Computed values

Compound & Space group & Theory & Result \\
\hline
Ti3RuRh2 & P4/mmm & r2SCAN meta-GGA & cell volume 87.94 Å³; number of atoms in the cell 6 \\
Nb5Bi & C2/m & r2SCAN meta-GGA & cell volume (Z = 2) 227.9 Å³; volume per atom 18.99 Å³ \\
C5H4P2O3Se2 & P-1, No. 2 & r²SCAN+D4 & cell volume (32 atoms) 474.2 Å³; volume per atom 14.82 Å³ \\
Zr3TiO8 & I-42m, No. 121 & r2SCAN meta-GGA & cell volume 265.9 Å³; number of formula units Z 2 \\
Mo5Ge2Si3 & P4/mmm, No. 123 & r2SCAN meta-GGA & cell volume 143.7 Å³; number of atoms in the cell 10 \\
Sc2ZnO4 & R3m, No. 160 & DFT (PBEsol) & cell volume (hexagonal axes) 254.0 Å³; number of atoms in the cell 21 \\
Mn2CoAl & F-43m & HSE06 hybrid DFT & cell volume (Z = 4) 211.5 Å³; volume per atom 13.22 Å³ \\
Li12Cu5Al3 & Pmm2, No. 25 & DFT (PBE) & cell volume (20 atoms) 312.8 Å³ \\
Ba2Sr2O(O2)3 & P4/m & r²SCAN+rVV10 & cell volume (Z = 2) 367.4 Å³ \\
PSF3 (thiophosphoryl fluoride) & Pnma, No. 62 & r²SCAN+D3 & cell volume 370.6 Å³; number of atoms in the cell 20 \\
AgAl2O4 & Pnnm, No. 58 & r2SCAN meta-GGA & cell volume (Z = 2) 199.5 Å³; volume per atom 14.25 Å³ \\
SnTiSe2Te2 & P3m1, No. 156 & rev-vdW-DF2 & cell volume 167.0 Å³; number of formula units Z 1 \\
Na2LiMoF6 & Fm-3m, No. 225 & PET-OMat-S (machine-learned potential) & cell volume 537.7 Å³; number of formula units Z 4 \\
InAuNiSn & P3m1 & DFT (PBEsol) & cell volume (Z = 1) 76.82 Å³ \\
BeS2 & Pa-3, No. 205 & HSE06 hybrid DFT & cell volume 167.5 Å³; number of atoms in the cell 12 \\
Na5ReO6 & C2/m, No. 12 & r2SCAN meta-GGA & cell volume (24 atoms) 283.9 Å³; volume per atom 11.83 Å³ \\